IrSnSe4 (P2/m); rVV10; mean density of states in a window of roughly ±0.2 eV centred on EF 0.454 states/eV per atom
TiZrMoIr (F-43m); r²SCAN; mean density of states in a window of roughly ±0.2 eV centred on EF 0.802 states/eV per atom; mean Fermi velocity ⟨vF⟩ 3.780 10⁵ m/s; Drude ħω_p (rms average over x, y and z) 5.027 eV; orientation-averaged ρλ product 8.841 10⁻¹⁶ Ω m²